According to r2SCAN+rVV10, TlBiS<sub>2</sub> (R-3m, rhombohedral) has a first moment of the normalized thallium partial phonon density of states of 43 cm⁻¹, a first moment of the normalized bismuth partial phonon density of states of 73 cm⁻¹ and a first moment of the normalized sulfur partial phonon density of states of 177 cm⁻¹.
According to DFT-r2SCAN, BaCO3 (Pmmn) has a first moment of the normalized barium partial phonon density of states of 95 cm⁻¹, a first moment of the normalized carbon partial phonon density of states of 1001 cm⁻¹ and a first moment of the normalized oxygen partial phonon density of states of 479 cm⁻¹.
According to DFT-r2SCAN, Li4Ga3Si3O12Br (P-43n) has a first moment of the normalized lithium partial phonon density of states of 354 cm⁻¹, a first moment of the normalized gallium partial phonon density of states of 256 cm⁻¹, a first moment of the normalized silicon partial phonon density of states of 594 cm⁻¹, a first moment of the normalized oxygen partial phonon density of states of 515 cm⁻¹ and a first moment of the normalized bromine partial phonon density of states of 76 cm⁻¹.
At the r2SCAN+rVV10 level, KGe3As3 (Pnma) shows a first moment of the normalized potassium partial phonon density of states of 100 cm⁻¹, a first moment of the normalized germanium partial phonon density of states of 173 cm⁻¹ and a first moment of the normalized arsenic partial phonon density of states of 164 cm⁻¹.
At the r2SCAN+rVV10 level, CuAlCr<sub>4</sub>Te<sub>8</sub> (F-43m, cubic) shows a centroid of the phonon DOS of 154 cm⁻¹, a θ<sub>D</sub> (from mean phonon frequency) of 295 K, a largest frequency gap in the phonon band structure of 44 cm⁻¹, a zero-point energy of 28.6 meV per atom and a constant-volume specific heat capacity at 298 K of 0.250 J/g·K.
At the DFT-r2SCAN level, L12 TaRh<sub>3</sub> shows a first moment of the normalized tantalum partial phonon density of states of 124 cm⁻¹ and a first moment of the normalized rhodium partial phonon density of states of 180 cm⁻¹.